monoclinic Ba4ClF7 (Pm) was studied in HSE, where its CBM effective mass equals 0.50 m0.
monoclinic C13H14FNO7S (P21) was studied in r2SCAN+rVV10, where its CBM effective mass equals 11.00 m0.
Within LDA, trigonal Ca2PbCl6 (P-31c) is found to have a CBM effective mass of 3.26 m0.
Within HSE06+D3(BJ), monoclinic Hf2Sn2Se3S5 (Cm) (remark: doubtful) is found to have a CBM effective mass of 0.50 m0.
monoclinic UIBr6 (C2/m) was studied in r2SCAN+rVV10, where its CBM effective mass equals 2.60 m0.
Within GGA-PBEsol, tetragonal tungsten bronze K3Li2Nb5O15 (P4/mbm) (+3% biaxial strain in the (110) plane, other dimensions held) is found to have a CBM effective mass of 0.50 m0.
Tl-1212 TlBa2YCu2O7 was studied in r²SCAN, where its CBM effective mass equals 1.00 m0.
AgAlTeS (I212121) was studied in r2SCAN+rVV10, where its CBM effective mass equals 0.24 m0.
orthorhombic FrClF4 (Immm) was studied in r²SCAN, where its CBM effective mass equals 14.00 m0.
Within r2SCAN+rVV10, RbNaSn2Br6 (R3) is found to have a CBM effective mass of 0.70 m0.
Within MS1, rhombohedral LiPbF3 (R3m) is found to have a CBM effective mass of 0.46 m0.
orthorhombic MgCd2Zn2S5 (Imm2) was studied in mBJ, where its CBM effective mass equals 0.30 m0.
orthorhombic Gd3GaS6 (Cmc21) was studied in r²SCAN, where its CBM effective mass equals 1.90 m0.
monoclinic MgBr2·9H2O (C2/c) was studied in r2SCAN+rVV10, where its CBM effective mass equals 0.44 m0.
rhombohedral NaYIn4S8 (R3m) was studied in r²SCAN, where its CBM effective mass equals 0.16 m0.
Within AM05, RbLi2BiBr3Cl3 (P1) is found to have a CBM effective mass of 1.02 m0.
Within GGA-PBEsol, monoclinic BaSrHfSe4 (Pm) is found to have a CBM effective mass of 0.60 m0.
CsTlZnCl4 (P21/m) was studied in r2SCAN+rVV10, where its CBM effective mass equals 0.75 m0.
Within r²SCAN, rhombohedral yttrium monoaluminate (R-3c) is found to have a CBM effective mass of 1.20 m0.
Within r2SCAN+D3(BJ), monoclinic Cs6B2SO5 (Pm) is found to have a CBM effective mass of 0.76 m0.
Within r²SCAN, orthorhombic TlAlTiO4 (Imm2) is found to have a CBM effective mass of 0.63 m0.
orthorhombic Y2FePuO8 (Cmmm) was studied in r2SCAN+U, where its CBM effective mass equals 36.00 m0.
Within r2SCAN+rVV10, trigonal PbGd2Br2 (P-3m1) is found to have a CBM effective mass of 0.35 m0.
monoclinic platinic bromide (P2/c) was studied in r2SCAN+rVV10, where its CBM effective mass equals 2.40 m0.
Within HSE06 with spin-orbit coupling where it matters, over all directions, orthorhombic BaIn2Te4 (Cccm) is found to have a CBM effective mass of 0.31 m0.
Within r²SCAN, rhombohedral Ba4SSe3 (R-3m) is found to have a CBM effective mass of 0.43 m0.
K2Ni2Mo3O12 (P21/c) was studied in r2SCAN+U, where its CBM effective mass equals 7.60 m0.
Within r2SCAN+rVV10, triclinic C11H13ON4Cl (P1) is found to have a CBM effective mass of 3.70 m0.
Within r2SCAN+rVV10, Na3Y2TiTe6 (C2/m) is found to have a CBM effective mass of 1.70 m0.
Within r²SCAN, anorthite (CAS2) (P-1) is found to have a CBM effective mass of 0.48 m0.
Within r2SCAN+rVV10, trigonal RbPbP (P3m1) is found to have a CBM effective mass of 0.20 m0.
MgNiF4 (I41md) was studied in r2SCAN+U, where its CBM effective mass equals 4.80 m0.